DFT results

Within HSE06, on r2SCAN+rVV10's cells, TlV3O8 in P2_1/m, No. 11 is found to have a HSE06 gap's slope with the logarithm of the volume of 6.08 eV and a HSE06 gap's slope with pressure of -158.6 meV per GPa.